Computed values

At the PET-OMAD-S (machine-learned potential) level, A15 GaMo₃ shows a conventional cell volume (8 atoms) of 118.4 Å³.
According to r2SCAN+rVV10, orthorhombic Sc₂CaO₄ in Pnma has a volume of the unit cell (Z = 4) of 325.6 Å³.
According to DFT (r2SCAN), orthorhombic VFe₂O₄ in Pmma has a unit-cell volume (14 atoms) of 148.4 Å³.
According to MACE-MPA-0 (machine-learned potential), monoclinic AlAuSe₂ in C2/m has a unit cell volume of 188.2 Å³, a number of formula units Z of 2 and a volume per atom of 23.52 Å³.
At the DFT (PBEsol) level, NbPdGe in P-6m2 shows a unit cell volume (3 atoms) of 46.51 Å³ and a volume per atom of 15.50 Å³.
At the DFT (PBEsol) level, tetragonal Sn₂Ru₂Sr in I4/mmm shows a volume of the conventional unit cell of 223.8 Å³ and a number of formula units Z of 2.
At the DFT-LDA level, tetragonal Al₂Ni₅Cu in I4/mmm shows a volume of the unit cell of 170.5 Å³ and a number of atoms in the cell of 16.
At the r2SCAN+D4 level, tetragonal KRbH₂Cl₄ in I422 shows a unit cell volume (16 atoms) of 392.2 Å³.
At the MACE-MPA-0 (machine-learned potential) level, rhombohedral InAlPBi in R3m shows a unit cell volume (hexagonal axes, 12 atoms) of 354.5 Å³.
At the r2SCAN+rVV10 level, orthorhombic ZnSnN2 in Pna21 shows a conventional cell volume of 213.6 Å³, a number of formula units Z of 4 and a volume per atom of 13.35 Å³.
According to DFT (PBEsol), tetragonal Ru₂WTi in P4/mmm has a conventional cell volume (Z = 1) of 57.26 Å³.
At the r2SCAN+rVV10 level, tetragonal HgSeS₂ in P4̄2₁m shows a volume of the unit cell (Z = 2) of 235.0 Å³.